DFT results

According to r²SCAN, Nd2Zn6Ge3 [P-62m] (wavelength: 918, thickness: 10) has a spectrally averaged (400–700 nm) volume-normalised absorption of a small nanosphere in water of 8.3 μm² per μm³, a spectrally averaged (700–1350 nm) volume-normalised absorption of a small nanosphere in water of 2.14 μm² per μm³ and an avg. imaginary dielectric constant from band-to-band transitions (800–2500 nm) of 20.0.